r2SCAN meta-GGA predicts that Ca4PS2Br [P2/m, No. 10] has an electron effective mass along the b axis of 0.32 m0, an electron effective mass along [101] of 0.34 m0 and an electron effective mass along [10−1] of 1.5 m0.
r²SCAN+rVV10 gives Eu2(C4O4)2(C2O4)·4H2O [P21/c, No. 14] an electron effective mass along the b axis of 12 m0 and an electron effective mass along [10−1] of 15 m0.
r²SCAN+U gives sodium nickel gallium fluoride (NaNiGaF6) [P42nm, No. 102] a me* in the ab plane of 44 m0 and an electron effective mass along c of 49 m0.
r²SCAN+rVV10 gives C6H13N3O9S2 [P-1, No. 2] an electron effective mass along [1−10] of 3.3 m0.
r2SCAN meta-GGA predicts that BaZrF6 [P21/c] has an electron effective mass along the b axis of 4.2 m0, an effective mass mn* for electrons 16° away from the c axis of 8.4 m0 and an electron eff. mass (16° off the (100) normal) of 22 m0.
r²SCAN+rVV10 gives Ga2CrS4 [P-1] an effective mass of electrons (26° from the normal to the a–c plane) of 0.24 m0, an electron effective mass along a direction 23° from [100] of 0.43 m0 and an electron mass 7° off the ab-plane normal of 0.89 m0.
r2SCAN meta-GGA gives olivine-type SnMg2S4 an electron effective mass along c of 0.57 m0, an electron effective mass along the b axis of 0.59 m0 and an a-axis electron effective mass of 2.4 m0.
r²SCAN+rVV10 predicts that AgGdBaTe2Se [Cmcm, No. 63] has an a-axis electron effective mass of 0.32 m0, an electron effective mass along the b axis of 0.84 m0 and an electron effective mass along c of 1.1 m0.
r²SCAN+U gives GeV(BO3)2 [R-3] a me* in the ab plane of 1.1 m0 and an electron effective mass along c of 2.9 m0.
r²SCAN+rVV10 gives Na3Y3NpSe8 [R-3m] a me* in the ab plane of 2.9 m0.
r²SCAN+rVV10 predicts that C36H22F10 [P-1, No. 2] has an electron effective mass along a direction 16° from [100] of 1.3 m0, an effective mass of electrons at an angle of 9° to [10−1] of 4.3 m0 and an effective mass of electrons (8° from the normal to the a–c plane) of 8.1 m0.
r²SCAN+U+rVV10 gives rubidium cadmium manganese chloride (Rb3CdMn2Cl9) [P-3m1, No. 164] a me* in the ab plane of 0.37 m0 and an electron effective mass along c of 0.42 m0.
r2SCAN meta-GGA gives Rb2TbHoO4 [P2/m] an effective mass of electrons at an angle of 15° to [10−1] of 0.54 m0, an electron effective mass along the b axis of 0.64 m0 and an effective mass of electrons at an angle of 8° to [101] of 0.68 m0.
r²SCAN+rVV10 predicts that barium strontium magnesium arsenide (BaSrMgAs2) [Cmc21, No. 36] has an a-axis electron effective mass of 0.26 m0, an electron effective mass along c of 0.87 m0 and an electron effective mass along the b axis of 0.87 m0.
r2SCAN meta-GGA predicts that Ti2La2O5S2 [I4/mmm, No. 139] has a me* in the ab plane of 0.63 m0.
r²SCAN+U predicts that manganese tantalum oxide (Mn3Ta2O8) [I41/a, No. 88] has an electron effective mass along c of 5.8 m0.
r2SCAN meta-GGA predicts that SiPN3 [P21, No. 4] has an electron effective mass along the b axis of 0.31 m0, an electron effective mass along a direction 11° from [100] of 1.1 m0 and an electron mass 11° off the ab-plane normal of 2.5 m0.
r²SCAN+rVV10 predicts that lanthanum silver tin selenide (La3AgSnSe7) [P63, No. 173] has a me* in the ab plane of 1.3 m0 and an electron effective mass along c of 0.55 m0.
r2SCAN meta-GGA gives cesium lanthanum titanium oxide (Cs2La2Ti3O10) [Fmm2, No. 42] an electron effective mass along c of 0.51 m0 and an a-axis electron effective mass of 0.54 m0.
r²SCAN+rVV10 predicts that USbS4 [C2/m, No. 12] has an effective mass mn* for electrons 14° away from the c axis of 5.1 m0, an electron effective mass along the b axis of 11 m0 and an electron eff. mass (14° off the (100) normal) of 16 m0.
r²SCAN+rVV10 gives Rb2AgPuCl6 [I4/m] a me* in the ab plane of 10 m0 and an electron effective mass along c of 9.7 m0.
r²SCAN+U gives zinc iron gallium oxide (Zn3Fe8GaO16) [Pm, No. 6] an a-axis electron effective mass of 1.4 m0, an electron effective mass along the b axis of 1.9 m0 and an electron effective mass along c of 40 m0.
r2SCAN meta-GGA gives sodium silver copper chloride (Na2Ag2CuCl6) [C2/m, No. 12] an electron effective mass along the b axis of 9.8 m0, an effective mass of electrons at an angle of 9° to [101] of 13 m0 and an effective mass of electrons at an angle of 7° to [10−1] of 19 m0.
r2SCAN meta-GGA gives Ca3GeN3 [R-3, No. 148] a me* in the ab plane of 0.73 m0 and an electron effective mass along c of 1.4 m0.
r²SCAN+U predicts that strontium nickel plutonium oxide (SrNiPuO6) [C2/c, No. 15] has an electron effective mass along the b axis of 11 m0 and an electron mass 2° off the ab-plane normal of 34 m0.
r²SCAN+rVV10 gives K5AuAs2 [P63/mmc] a me* in the ab plane of 0.35 m0 and an electron effective mass along c of 0.20 m0.
r2SCAN meta-GGA predicts that TiAg2TeO6 [R3, No. 146] has a me* in the ab plane of 0.40 m0 and an electron effective mass along c of 1.1 m0.
r²SCAN+rVV10 gives C6H6N4S2 [P21/c] an effective mass mn* for electrons 2° away from the c axis of 1.9 m0, an electron eff. mass (2° off the (100) normal) of 9.0 m0 and an electron effective mass along the b axis of 10 m0.
r2SCAN meta-GGA predicts that ordered Hf0.5Zr0.5PdSn [Pm, No. 6] has an electron effective mass along the b axis of 0.56 m0, an electron eff. mass (19° off the (100) normal) of 0.57 m0 and an effective mass mn* for electrons 19° away from the c axis of 0.58 m0.
r²SCAN+U predicts that Mg2MnSnO6 [R3] has a me* in the ab plane of 2.7 m0 and an electron effective mass along c of 1.5 m0.
r2SCAN meta-GGA gives barium ruthenium iridium oxide (Ba2RuIrO6) [R-3m, No. 166] a me* in the ab plane of 4.8 m0.
r²SCAN+rVV10 gives RbAmGeS4 [P21] an effective mass of electrons at an angle of 10° to [101] of 10 m0, an electron effective mass along the b axis of 12 m0 and an effective mass of electrons at an angle of 7° to [10−1] of 17 m0.